Simulation summary

r²SCAN+rVV10 predicts that AmOI (P4/nmm) (remark: may be too low, without LO-TO splitting) has a highest phonon frequency of 480 cm-1. DFT-r2SCAN gives C1 Zn3 Zr3 (Fd-3m) a highest phonon frequency of 563 cm-1, a mean phonon frequency of 207 cm-1, a Debye temperature of the mean phonon frequency of 398 K, a widest phonon gap of 221 cm-1, a zero point energy of 38.6 meV/atom and an isochoric specific heat at 298 K of 0.327 J/(g K). DFT-r2SCAN predicts that L21 CeCu2In has a highest phonon frequency of 161 cm-1, a mean phonon frequency of 105 cm-1, a Debye temperature of the mean phonon frequency of 201 K, a widest phonon gap of 19 cm-1, a zero point energy of 19.5 meV/atom and an isochoric specific heat at 298 K of 0.255 J/(g K). r²SCAN+rVV10 predicts that C12H36Cl2MoP4 (I-42m) has a highest phonon frequency of 3153 cm-1. r²SCAN+rVV10 predicts that ordered CuIn0.5Al0.5Te2 (I-42m) has a highest phonon frequency of 339 cm-1, a highest longitudinal phonon frequency at gamma of 339 cm-1, a mean phonon frequency of 139 cm-1, a Debye temperature of the mean phonon frequency of 266 K, a widest phonon gap of 106 cm-1 and a zero point energy of 25.8 meV/atom. DFT-r2SCAN predicts that Nb2 O12 Y5 (C2/m) has a highest phonon frequency of 763 cm-1, a mean phonon frequency of 336 cm-1, a Debye temperature of the mean phonon frequency of 645 K, a widest phonon gap of 0 cm-1, a zero point energy of 62.6 meV/atom and an isochoric specific heat at 298 K of 0.454 J/(g K). DFT-r2SCAN predicts that ordered Ga0.25Al0.75As (P-43m) has a highest phonon frequency of 395 cm-1, a highest longitudinal phonon frequency at gamma of 395 cm-1, a mean phonon frequency of 225 cm-1, a Debye temperature of the mean phonon frequency of 432 K, a widest phonon gap of 70 cm-1 and a zero point energy of 41.9 meV/atom. DFT-r2SCAN gives lead palladium oxide (Imma) (remark: may be too low, without LO-TO splitting) a highest phonon frequency of 579 cm-1. r²SCAN+U predicts that α-quartz-type ferric phosphate has a highest phonon frequency of 1168 cm-1, a highest longitudinal phonon frequency at gamma of 1162 cm-1, a mean phonon frequency of 486 cm-1, a Debye temperature of the mean phonon frequency of 933 K, a widest phonon gap of 330 cm-1 and a zero point energy of 90.4 meV/atom. r²SCAN+rVV10 predicts that Cu1 Hg1 In1 Te3 (Cm) (remark: may be too low, without LO-TO splitting) has a highest phonon frequency of 182 cm-1. r²SCAN+U predicts that Ca2 Mo3 O8 (P6_3mc) has a highest phonon frequency of 665 cm-1, a highest longitudinal phonon frequency at gamma of 665 cm-1, a mean phonon frequency of 356 cm-1, a Debye temperature of the mean phonon frequency of 683 K, a widest phonon gap of 25 cm-1 and a zero point energy of 66.2 meV/atom. DFT-r2SCAN predicts that Ba2 O5 W1 (Pnma) has a highest phonon frequency of 846 cm-1, a highest longitudinal phonon frequency at gamma of 846 cm-1, a mean phonon frequency of 301 cm-1, a Debye temperature of the mean phonon frequency of 578 K, a widest phonon gap of 57 cm-1 and a zero point energy of 56.1 meV/atom.